Computed values

r²SCAN gives Ru4RhGa5 [P4/mmm] a Ga 4p orbital occupancy per atom of 2.0 and a centroid of the occupied Ga 4p PDOS (E_F = 0) of -4.09 eV. r²SCAN gives ordered Hf0.5Ti0.5Ga [I4_1md] a highest spin moment in any atom-centred sphere of 0.52 Bohr magnetons. GGA-PBEsol gives Y4RuCu2Zn [R-3m] a ΔH_f of -0.29 eV atom⁻¹. r²SCAN gives YFe2Al2C [P4/mmm] an average QTAIM charge of Y of 1.55 e, an average QTAIM charge of Fe of -0.71 e, an average QTAIM charge of Al of 0.60 e and an average QTAIM charge of C of -1.34 e. r2SCAN+rVV10 and r2SCAN predicts that HfSeS [P3m1] has a wavenumber of the most intense Raman band of 224 cm^-1, a percentage contribution of the strongest mode to the total integrated Raman intensity of 73, a Raman efficiency (strongest line) of 4900 ×10⁻⁹ per cm per sr, a total Raman scattering efficiency of 6700 ×10⁻⁹ per cm per sr and a ⟨ε_∞⟩ of 8.64. Measurements on HfSeS (CdI2 type, P-3m1) find an electronic permittivity of 9.8 (in the basal plane, 298 K, infrared reflectance). r2SCAN+SOC predicts that Rb3Au7 [Cmmm] (remark: The undoped crystal's own electrons and holes change the coefficient by 10 μV/K or more up to 10²¹ per cm³ at 300 K, up to 10²¹ at 600 K and up to 10²¹ at 900 K, and the second set's often at heavier doping and lower temperature too. Those values, of which some even have their sign reversed, hang on the overlap, and on giving electrons and holes the same relaxation time. r2SCAN can close a real gap. HSE06 gives these bands no gap) has a σ_a/τ (undoped, 300 K) of 98 ×10¹⁸ per Ω m s, a σ_a/τ (undoped, 600 K) of 99 ×10¹⁸ per Ω m s, a σ_a/τ (undoped, 900 K) of 100 ×10¹⁸ per Ω m s, a relaxation-time-normalized electrical conductivity of the undoped crystal parallel to the b axis at 300 K of 130 ×10¹⁸ per Ω m s, a relaxation-time-normalized electrical conductivity of the undoped crystal parallel to the b axis at 600 K of 130 ×10¹⁸ per Ω m s and a relaxation-time-normalized electrical conductivity of the undoped crystal parallel to the b axis at 900 K of 140 ×10¹⁸ per Ω m s. r2SCAN+rVV10 gives Fd-3m ZnGa2O4(100) on Pm-3m KMnF3(100) a W_sep of 1.35 J/m², a shortest interatomic distance across the interface of 1.88 Å and a potential step due to the interface dipole of 1.94 eV. HSE gives Ag2ZnF5 [Cc] a theoretical E_gap of 0.73 eV. r²SCAN predicts that MoGeSi [P4/nmm] has a ρ_el-ph (T = 300 K, lowest-resistivity direction) of 11.98 micro-ohm cm. r²SCAN predicts that RuPt2Al3 [P4/mmm] has a DOS(E_F) of 0.22 per eV per atom. r²SCAN predicts that MgZn2-type KAu2 has a DOS(E_F) of 0.22 per eV per atom. vdW-DF2 gives B8 BaO (+1% equibiaxial strain in (10-10)) a lowest zone-centre optic mode frequency (negative when imaginary) of 70.79 cm^-1.